Simulation summary

With r2SCAN, we obtain for tetragonal ZrKFr2OF5 (I4mm) an energy above the ground-state hull of 0.0 meV atom⁻¹, a mass per unit volume of 5.53 g/cm³ and an E_form (SOC) of -3.354 eV atom⁻¹.
With r2SCAN, we obtain for cubic Cu3Si (tricopper silicide) (Pm-3m) a real part of the dielectric function at 633 nm of -21 and an imaginary dielectric function ε2(633 nm) of 13.